Simulation summary

When CaRu2Ge2 [I4/mmm] is calculated with DFT (r2SCAN), the superconducting temperature at other mu star (0.10) is 0.00 K and the superconducting temperature at other mu star (0.16) is 0.00 K. When a (11-20) slab of lanthanum lutetium oxide (LaLuO<sub>3</sub>) [P3m1] (5.6 Å thick) is calculated with hybrid DFT (HSE06), the surface ionization energy is 4.9 eV. We ran DFT (r2SCAN) on ScGeSe [P4/nmm] and found that its states at the Fermi level per eV per atom of its element (Sc 3d) is 0.44, its states at the Fermi level per eV per atom of its element (Ge 4s) is 0.038, its states at the Fermi level per eV per atom of its element (Ge 4p) is 0.42 and its states at the Fermi level per eV per atom of its element (Se 4p) is 0.12. When Sr<sub>3</sub>AgZn<sub>3</sub> [C2/m] is calculated with DFT (r2SCAN), the electrons per atom (filled shells, Ag 4d) is 9.9, the band centre from the Fermi level (filled shells, Ag 4d) is -5.05 eV, the electrons per atom (filled shells, Zn 3d) is 10 and the band centre from the Fermi level (filled shells, Zn 3d) is -7.38 eV. We ran r²SCAN with HSE06 band edges on La on Ca's site in Ca3SeS2 [P-3m1] (site 2d at 1/3 2/3 0.33) and found that its transition level above valence band (+1/0) is 3.06 eV and its transition level below conduction band (+1/0) is 0.05 eV. When TaRh [P4/mmm] is calculated with DFT (PBEsol), the density of states within about 0.4 eV of the Fermi level is 0.763 states/eV per atom and the highest zone-centre vibration of the computed cell is 224.8 cm⁻¹. When barium metavanadate (BaV<sub>2</sub>O<sub>6</sub>) [C222] is calculated with DFT (r2SCAN), the strongest infrared line is 705 cm-1, the strongest infrared line's intensity is 1887 km/mol, the total infrared intensity is 8498 km/mol and the highest polar longitudinal frequency is 1031 cm-1. When Ca<sub>3</sub>Cu<sub>2</sub>Zn [P4/mmm] is calculated with DFT (r2SCAN), the permittivity at 633 nm (ε1) is -6.3 and the permittivity at 633 nm (ε2) is 7.3. We ran r²SCAN+rVV10 on YPSe<sub>2</sub>S<sub>2</sub> [P-1] and found that its mean Bader basin volume (Y) is 15.1 Å³, its mean Bader basin volume (P) is 12.1 Å³, its mean Bader basin volume (Se) is 32.7 Å³ and its mean Bader basin volume (S) is 31.0 Å³. When AgScGeS3 [Cmcm] is calculated with DFT (r2SCAN), the elastic constant (C11) is 94.0 GPa, the elastic constant (C12) is 24.8 GPa, the elastic constant (C13) is 32.3 GPa, the elastic constant (C22) is 48.3 GPa, the elastic constant (C23) is 29.4 GPa and the elastic constant (C33) is 171 GPa. When a random alloy of Hf0.35Zr0.65Se3 [P21/m] is calculated with hybrid DFT (HSE06), the theoretical band gap with spin-orbit coupling is 0.98 eV, the theoretical least direct gap is 1.35 eV and the theoretical gap bowing is -0.05 eV. We ran DFT (r2SCAN) on Be<sub>2</sub>Si<sub>2</sub>As<sub>3</sub>P [C2] (remark: signs depend on the cell's orientation) and found that its piezoelectric strain coefficient (d14) is 1.2 pC/N, its piezoelectric strain coefficient (d16) is -1.8 pC/N, its piezoelectric strain coefficient (d21) is -0.9 pC/N, its piezoelectric strain coefficient (d22) is -0.1 pC/N, its piezoelectric strain coefficient (d23) is 0.7 pC/N and its piezoelectric strain coefficient (d25) is 1.5 pC/N. We ran r²SCAN+rVV10 on AgTiPS<sub>5</sub> [P-1] and found that its electrons per atom (filled shells, Ag 4d) is 9.7, its band centre from the valence band top (filled shells, Ag 4d) is -3.31 eV, its electrons per atom (filled shells, Ti 3d) is 2.6, its band centre from the valence band top (filled shells, Ti 3d) is -2.76 eV, its electrons per atom (filled shells, P 3p) is 2.8 and its electrons per atom (filled shells, S 3p) is 4.5. We ran r²SCAN shifted to the HSE06 gap on Zn<sub>3</sub>TeS<sub>2</sub> [Cc] and found that its refractive index at 589 nm (at 34° from a) is 2.61, its refractive index at 589 nm (along b) is 2.62 and its refractive index at 589 nm (at 15° from c) is 2.63. We ran r²SCAN+rVV10 on Ba<sub>3</sub>Sr<sub>2</sub>Au<sub>4</sub>Zn<sub>2</sub> [P-3m1] and found that its states at the Fermi level per eV per atom of its element (Ba 5d) is 0.91, its states at the Fermi level per eV per atom of its element (Sr 4d) is 0.60, its states at the Fermi level per eV per atom of its element (Au 5d) is 0.040 and its states at the Fermi level per eV per atom of its element (Zn 3d) is 0.005. When Ta<sub>2</sub>Si(211) (I4/mcm) with a NdHg(100) (Pm-3m) overlayer is calculated with r²SCAN+rVV10, the work of separation is 3.02 J/m², the shortest distance across is 2.92 Å and the contact potential is -1.32 eV. When Ti<sub>3</sub>V<sub>3</sub>Pd<sub>2</sub> [R32] is calculated with DFT (r2SCAN), the states at the Fermi level is 0.92 per eV per atom. We ran DFT (r2SCAN) on Ir2B3 [P63/mmc] and found that its energy of formation is -0.2 eV per atom. When Zn on Ga's site next to a vacancy of Ga in zinc-blende GaAs [F-43m] is calculated with DFT (r2SCAN) (remark: Zn_Ga–v_Ga can rearrange into a lower defect), the lowest energy found relative to the nearest pair (charge -4, 5.67 Å apart) is -0.25 eV. When Fm-3m Ag(100) on P21/m Ir4Si5(001) is calculated with r²SCAN+rVV10, the work of separation is 2.27 J/m², the shortest distance across is 2.39 Å and the contact potential is -0.0195 eV. We ran r²SCAN+rVV10 shifted to the HSE06 gap on CsLuSe2 [R-3m] and found that its refractive index at long wavelengths is 2.31, its electronic permittivity is 5.32, its refractive index at 589 nm is 2.44, its birefringence at long wavelengths is 0.057, its birefringence at 589 nm is 0.080 and its Abbe number is 12. When SrAuScS<sub>3</sub> [P2<sub>1</sub>/m] (calculated at 300 K) is calculated with DFT (r2SCAN), the median speed (heat carriers along the best direction) is 1.6 km/s and the median lifetime (heat carriers along the best direction) is 5.7 ps. We ran r²SCAN+rVV10 on Na3USe4 [Cmmm] and found that its largest spin moment within a sphere is 1.33 μB. We ran DFT (r2SCAN) on Y<sub>3</sub>Au<sub>4</sub>Zn<sub>4</sub> [Immm] and found that its unscreened plasma energy of free electrons is 4.86 eV, its least unscreened plasma energy over polarisations is 3.79 eV, its lowest plasmon is 12.55 eV, its plasmonic quality −ε1/ε2 at 633 nm is 0.94, its sunlight absorbed by an opaque piece is 31 % and its daylight through a 10 nm film is 40 %.